Computed values

compound & symmetry & functional & field gradient Vzz (Mg) [×10²¹ V/m²] & field gradient's asymmetry (Mg) & quadrupole coupling size (Mg) [MHz] & highest NQR line (Mg) [MHz] & field gradient Vzz (Fe) [×10²¹ V/m²] & field gradient's asymmetry (Fe) \\
\hline
Mg2FeCoGe2 & Ibam & DFT-r2SCAN & -1.03 & 0.30 & 4.96 & 1.46 & -1.60 & 0.57 \\